First-principles data

crystal, space group, method, remark, result
HfMoO4, Cmmm, r2SCAN, -, cell volume (Z = 2) 144.7 Å³
VMoPd, P4/nmm, r2SCAN, -, cell volume V 87.65 Å³; number of formula units Z 2
Na2HfF6, P-1, r2SCAN, -, volume of the conventional unit cell (18 atoms) 238.0 Å³
VSn2Se6, R-3, r²SCAN+D3(BJ), not the ground state; doubtful, "unit cell volume (hexagonal axes, 27 atoms) 653.0 Å³; volume per atom 24.19 Å³"
Ta2NbCN2, Amm2, AM05, -, unit cell volume 137.5 Å³; number of formula units Z 2; volume per atom 11.46 Å³
Hf2TiS4Se2, Cm, rev-vdW-DF2, -, cell volume V (18 atoms) 394.9 Å³; volume per atom 21.94 Å³
Au2Cu2Al3InTe8, C2, r2SCAN, -, unit cell volume 941.0 Å³; number of formula units Z 2
LaSmN2, P4/mmm, r2SCAN, -, unit cell volume (Z = 1) 69.68 Å³